formula, symmetry, functional, result
RuNbO₄, No. 65, SevenNet-l3i5 (machine-learned potential), volume of the conventional unit cell 138.0 Å³; number of formula units Z 2
hcp Ag, P63/mmc, CHGNet 0.3.0 (machine-learned potential), volume of the unit cell 35.98 Å³; number of atoms in the cell 2
NaW₂O₂F₉, No. 13, r2SCAN+rVV10, cell volume 411.0 Å³; number of formula units Z 2; volume per atom 14.68 Å³
Pt₃PdNi₄, No. 99, LDA, unit cell volume 99.36 Å³; number of atoms in the cell 8
hexagonal Mn₃Ge, -, r2SCAN, cell volume V 109.3 Å³; number of formula units Z 2
La2NiRuO6, P21/c, r2SCANh, cell volume 244.2 Å³; number of formula units Z 2
LaGe, Cmcm, r2SCAN, unit cell volume (16 atoms) 429.7 Å³; volume per atom 26.85 Å³
Sc4Nb3Se, Cmmm, rev-vdW-DF2, cell volume 332.2 Å³; number of formula units Z 2; volume per atom 20.76 Å³